Fe replacing Al in non-crystalline Al0.5N0.5 (mean over sites) was studied in DFT-HSE06 (remark: this method failed its lab check in oxides; a learned potential made the glass), where its charge-state transition level (0/+1) under the CBM equals 2.98 eV, its charge-state transition level (-1/0) referenced to the VBM equals 2.07 eV and its charge-state transition level (-1/0) under the CBM equals 1.44 eV.

Within DFT-HSE06, Br replacing O in cassiterite (SnO2) (remark: further charges may be stable) is found to have a charge-state transition level (0/+1) under the CBM of 0.03 eV.

Within r²SCAN with HSE06 band edges, interstitial N in BaZrN2 (P4/nmm) (remark: further charges may be stable) is found to have a charge-state transition level (+1/+2) under the CBM of 1.91 eV, a charge-state transition level (0/+1) referenced to the VBM of 1.14 eV, a charge-state transition level (0/+1) under the CBM of 0.93 eV, a charge-state transition level (-1/0) referenced to the VBM of 1.29 eV and a charge-state transition level (-1/0) under the CBM of 0.78 eV.

O replacing N in MgZrN2 (R-3m) was studied in r²SCAN with HSE06 band edges (remark: further charges may be stable), where its charge-state transition level (0/+1) under the CBM equals 0.00 eV.